Simulation summary

LiHg2BSe4 (I-4), -3% biaxial strain in the (001) plane by hybrid DFT (HSE06) → calculated energy gap 1.75 eV
TaRuGe (P-6m2) by hybrid DFT (HSE06) → calculated energy gap 0.00 eV
antimonselite (antimony selenide) by an optimally tuned hybrid with spin-orbit coupling → calculated energy gap 1.26 eV; vs lab value: band gap 1.2 eV (orthorhombic, 0 K, approximate)
CuO (cupric oxide) (P4_2/mmc, #131) by DFT (PBEsol) → calculated energy gap 0.00 eV
Ge2P2S6 (R-3, #148) by r²SCAN+rVV10 → calculated energy gap 1.53 eV
GaAl4N5 (R3m, #160) by HSE12s → calculated energy gap 4.25 eV
BaZrSi3O9 (P-6c2) by hybrid DFT (HSE06) → calculated energy gap 6.52 eV
Li2CaSiS4 (I-42m, #121) by DFT (r2SCAN) → calculated energy gap 3.08 eV
SrFeF5 (C2/c) by hybrid DFT (HSE06) → calculated energy gap 4.97 eV
KMn2H7 (Cmmm, #65) by r²SCAN+rVV10 → calculated energy gap 0.00 eV
HfCo4As2 (P4_2/mnm, #136) by DFT (r2SCAN) → calculated energy gap 0.00 eV
BaYAgS3 (Cmcm) by DFT (r2SCAN) → calculated energy gap 1.99 eV
Ta3AlC (Cmcm, #63), at the lattice parameters of Ta3GaC by HSE03 → calculated energy gap 0.00 eV
Sn15Os3O14 (Cm, #8) by hybrid DFT (HSE06) → calculated energy gap 2.45 eV
CdPbSSe (P3m1, #156), at the lattice parameters of CdHgSSe by hybrid DFT (HSE06) → calculated energy gap 1.01 eV
TlSbTeO6 (P312, #149) by hybrid DFT (HSE06) → calculated energy gap 2.88 eV
Sr2Ca2Sb2Se (I4/mmm, #139), at the lattice parameters of Ba2Ca2Sb2Se by DFT (PBEsol) → calculated energy gap 0.94 eV
Pb3Cu3(PO4)4 (C2/c) by r²SCAN+U → calculated energy gap 2.18 eV
KSn3As3 (Pnma) by hybrid DFT (HSE06) → calculated energy gap 0.87 eV
Mg4Cu3ZnGe4 (P-43m, #215) by r²SCAN+rVV10 → calculated energy gap 0.00 eV
Be2SSe (I-42d, #122) by AM05 → calculated energy gap 2.73 eV
monoclinic arsenic triselenide, ε_[001] = -3%, uniaxial by DSH → calculated energy gap 2.08 eV; vs lab value: unstrained As2Se3 (P21/c): band gap 1.8 eV
ScHfCoIr (F-43m) by DFT (r2SCAN) → calculated energy gap 0.00 eV
Co (cobalt) (Fm-3m, #225) by vdW-DF-cx → calculated energy gap 0.00 eV; vs lab value: band gap 0 eV (A1, metallic, no gap)